Simulation summary

Measurements on CuAl (C2/m) find a heat capacity of 48.2 J/(mol K) (298 K). At the r2SCAN meta-GGA level, orthorhombic CuAl [Pmma, No. 51] shows a constant-volume heat capacity (Cv, 50 K) of 9.6 J/(mol K), a constant-volume heat capacity (Cv, 100 K) of 26.2 J/(mol K), a constant-volume heat capacity (Cv, 200 K) of 40.8 J/(mol K), a constant-volume heat capacity (Cv, 298 K) of 45.4 J/(mol K), a constant-volume heat capacity (Cv, 600 K) of 48.6 J/(mol K) and a constant-volume heat capacity (Cv, 1000 K) of 49.4 J/(mol K).